Simulation summary

crystal & space group & system & method & frequency of the lowest Γ-point optical mode (negative values denote imaginary frequencies) [cm^-1] \\
\hline
L21 Fe$_{2}$MnSi & - & +1.6% biaxial strain in the (110) plane & PBEsol & 234.1 \\
rhombohedral YRb$_{3}$Cl$_{6}$ & R$\bar{3}$ & on the lattice of Rb3YBr6 & HSE06 & 36.51 \\